DFT results

trigonal MgHgNiF6 (P-31c) by r²SCAN+U -> energy above hull 29 meV/atom, density 5.72 g/cm³, formation energy with spin-orbit coupling -2.559 eV/atom
CaSiO3 (P21/c) by DFT-r2SCAN -> energy above hull 30 meV/atom, cohesive energy 6.30 eV/atom, density 3.15 g/cm³ [lab value: CaSiO3 (phase not stated): density 2.9 g/cm³]
monoclinic CuSn(PO4)2 (P2_1/m) by DFT-r2SCAN -> energy above hull 30 meV/atom, cohesive energy 5.03 eV/atom, density 4.27 g/cm³, formation energy with spin-orbit coupling -1.969 eV/atom
LiPoO2Br (P21/m) by DFT-r2SCAN -> energy above hull 0.0 meV/atom, cohesive energy 3.52 eV/atom, density 5.81 g/cm³, formation energy with spin-orbit coupling -1.250 eV/atom
monoclinic Li2Mg3PuO6 (C2/m) by DFT-r2SCAN -> energy above hull 62 meV/atom, cohesive energy 5.20 eV/atom, density 5.75 g/cm³, formation energy with spin-orbit coupling -2.830 eV/atom
clinopyroxene NaMnGe2O6 by r²SCAN+U -> energy above hull 3 meV/atom, density 4.56 g/cm³
orthorhombic CuSe2O5 (Pbcn) by r²SCAN+U -> energy above hull 21 meV/atom, density 4.75 g/cm³
tetragonal Sr2EuSbBr3 (P4/mmm) by r²SCAN+rVV10 -> energy above hull 42 meV/atom, cohesive energy 3.92 eV/atom, density 4.46 g/cm³, formation energy with spin-orbit coupling -1.983 eV/atom
rhombohedral Mg3WO6 (R-3) by DFT-r2SCAN -> energy above hull 33 meV/atom, cohesive energy 5.76 eV/atom, density 5.38 g/cm³, formation energy with spin-orbit coupling -2.744 eV/atom
ThTl2Po3 (C2/m) by r²SCAN+rVV10 -> energy above hull 0.0 meV/atom, cohesive energy 3.77 eV/atom, density 9.05 g/cm³, formation energy with spin-orbit coupling -0.592 eV/atom
monoclinic TlSr3NiO6 (C2/c) by r²SCAN+U -> energy above hull 0.0 meV/atom, density 6.75 g/cm³, formation energy with spin-orbit coupling -2.173 eV/atom
α-MnC2O4·2H2O by r²SCAN+U+rVV10 -> energy above hull 49 meV/atom, density 2.45 g/cm³
monoclinic Ba3CuTi2O8 (C2/m) by DFT-r2SCAN -> energy above hull 76 meV/atom, cohesive energy 5.90 eV/atom, density 5.36 g/cm³
trigonal Rb2LiIrH6 (P-3m1) by DFT-r2SCAN -> energy above hull 0.0 meV/atom, cohesive energy 2.94 eV/atom, density 4.11 g/cm³, formation energy with spin-orbit coupling -0.522 eV/atom
trigonal NaCoCrF6 (P-31c) by r²SCAN+U -> energy above hull 7 meV/atom, density 3.63 g/cm³
Bi10O12(SeO4)3 (C2) by DFT-r2SCAN -> energy above hull 0.0 meV/atom, cohesive energy 3.84 eV/atom, density 7.86 g/cm³, formation energy with spin-orbit coupling -1.053 eV/atom